With r²SCAN, we obtain for LaFe2Al10 in Cmcm a unit-cell volume of 828.9 Å³ and a number of atoms in the cell of 52. Calculations on AgGaTe2 in I-42d with optB88-vdW yield a conventional cell volume of 501.8 Å³, a number of atoms in the cell of 16 and a volume per atom of 31.36 Å³.